Calculated properties

r²SCAN gives Pb(BF4)F in P-421m a total spin moment of 0.00 μB per formula unit. r2SCAN+U+rVV10 gives BiTi(PO4)3 in R-3 a magnetic moment per formula unit of 0.00 μB. PBEsol gives BaSr2Nb6F20 in C2/c a magnetic moment of 0.00 μB per formula unit. r²SCAN predicts that CoPt₁₅Zn₄ in P4/mmm has a total magnetic moment of 0.00 μB per formula unit. r2SCAN+U gives K₄Ni₃F₁₁ in Cmmm a net moment per formula unit of 0.00 μB. r²SCAN predicts that Cu3SeCl2 in Imm2 has a net moment of 0.00 μB/formula unit. r²SCAN predicts that Sc3MnRu4 in P4/mmm has a magnetic moment per formula unit of 0.00 μB. r2SCAN+D4 predicts that GeH₄ in C222₁ has a total magnetic moment per formula unit of 0.00 μB. r²SCAN gives Pd₅SnP in P4/mmm a total magnetic moment per formula unit of 0.00 μB. PBEsol gives Na₃LiMn₂Br₄Cl₄ in Pm (remark: another spin order may be lower) a net moment of 10.00 μB/formula unit. r²SCAN predicts that NaLiMg₂H₆ in Pmc2₁ has a magnetic moment per formula unit of 0.00 μB. r2SCAN+rVV10 predicts that BaAu₂GeS₄ in I222 has a magnetic moment of 0.00 μB/formula unit. r2SCAN+U predicts that TiNbO₄ in Pnc2 (remark: the magnetic order is undecided) has a total magnetic moment of 1.00 μB per formula unit. r²SCAN predicts that NaNbO₃ in R3m has a net moment per formula unit of 0.00 μB. r2SCAN+rVV10 gives BaNiTe₃ in P2₁/m a magnetic moment of 0.00 μB/formula unit. r2SCAN+rVV10 gives Cu3Se2 in P-421m (remark: the magnetic order is undecided) a net magnetic moment of 0.53 μB/formula unit.